Cu$_{3}$VTe$_{2}$Se$_{2}$ in Cmm2 | r2SCAN meta-GGA | largest squared electromechanical coupling factor for thickness-shear vibration 1.6 % | thin-film piezo coefficient e31f (max.) 0.19 C m⁻² | highest figure of merit for piezoelectric energy harvesting 0.43 GPa
BaMoO3 in C2221 | r²SCAN+U and PBEsol+U | largest squared electromechanical coupling factor for thickness-shear vibration 0.6 % | thin-film piezo coefficient e31f (max.) 0.31 C m⁻² | highest figure of merit for piezoelectric energy harvesting 0.53 GPa
MgHg$_{3}$S$_{4}$ in P-43m | r²SCAN+rVV10 and r²SCAN | largest squared electromechanical coupling factor for thickness-shear vibration 12.5 % | thin-film piezo coefficient e31f (max.) 0.80 C m⁻² | highest figure of merit for piezoelectric energy harvesting 4.1 GPa
praseodymium formate in R3m | r2SCAN meta-GGA | largest squared electromechanical coupling factor for thickness-shear vibration 4.5 % | thin-film piezo coefficient e31f (max.) 0.39 C m⁻² | highest figure of merit for piezoelectric energy harvesting 2.3 GPa
gallogermanate iodide sodalite (Na$_{4}$Ga$_{3}$Ge$_{3}$O$_{12}$I) | r2SCAN meta-GGA | largest squared electromechanical coupling factor for thickness-shear vibration 3.8 % | thin-film piezo coefficient e31f (max.) 0.25 C m⁻² | highest figure of merit for piezoelectric energy harvesting 1.2 GPa
lithium zinc germanate in Pmn2$_{1}$ | r2SCAN meta-GGA | largest squared electromechanical coupling factor for thickness-shear vibration 10.3 % | thin-film piezo coefficient e31f (max.) 0.79 C m⁻² | highest figure of merit for piezoelectric energy harvesting 9.2 GPa
LaGaSe$_{2}$ in Pm | r²SCAN+rVV10 and r²SCAN | largest squared electromechanical coupling factor for thickness-shear vibration 3.3 % | thin-film piezo coefficient e31f (max.) 0.77 C m⁻² | highest figure of merit for piezoelectric energy harvesting 3.7 GPa